DFT results

Compound; Space group; Method; Result
K; Im-3m; MS2; "unit cell volume 148.2 Å³; number of atoms in the cell 2"
Ag2Al2Sn3GeS8; P21, no. 4; r²SCAN+rVV10; "unit cell volume 730.9 Å³; number of formula units Z 2; volume per atom 22.84 Å³"
B2PSb; R3m, no. 160; MACE-MPA-0 (machine-learned potential); "volume of the unit cell (hexagonal axes) 363.8 Å³; number of formula units Z 6"
ordered Mg0.4Zn0.6O; Imm2, no. 44; AM05; volume of the unit cell (20 atoms) 239.8 Å³